DFT results

## monoclinic MoO3 (space group Pc)
DFT (r2SCAN) results
isochoric heat capacity (50 K): 10.4 J/(mol K)
isochoric heat capacity (100 K): 30.0 J/(mol K)
isochoric heat capacity (200 K): 57.2 J/(mol K)
isochoric heat capacity (298 K): 72.0 J/(mol K)
isochoric heat capacity (600 K): 90.0 J/(mol K)
isochoric heat capacity (1000 K): 96.0 J/(mol K)
lab value: MoO3 (orthorhombic, Pnma): heat capacity 75 J/(mol K) (298 K)

## orthorhombic MgUB2O7 (space group Pbcm)
DFT (r2SCAN) results
isochoric heat capacity (50 K): 31 J/(mol K)
isochoric heat capacity (100 K): 77 J/(mol K)
isochoric heat capacity (200 K): 140 J/(mol K)
isochoric heat capacity (298 K): 177 J/(mol K)
isochoric heat capacity (600 K): 233 J/(mol K)
isochoric heat capacity (1000 K): 256 J/(mol K)

## cubic NaLi2Sb (space group Fm-3m)
DFT (r2SCAN) results
isochoric heat capacity (50 K): 26.0 J/(mol K)
isochoric heat capacity (100 K): 54.4 J/(mol K)
isochoric heat capacity (200 K): 82.0 J/(mol K)
isochoric heat capacity (298 K): 90.8 J/(mol K)
isochoric heat capacity (600 K): 97.6 J/(mol K)
isochoric heat capacity (1000 K): 98.8 J/(mol K)

## tetragonal SrCaFe2As2F2 (space group P4mm)
DFT (r2SCAN) results
isochoric heat capacity (50 K): 44.0 J/(mol K)
isochoric heat capacity (100 K): 111.2 J/(mol K)
isochoric heat capacity (200 K): 168.0 J/(mol K)
isochoric heat capacity (298 K): 184.0 J/(mol K)
isochoric heat capacity (600 K): 195.2 J/(mol K)
isochoric heat capacity (1000 K): 198.4 J/(mol K)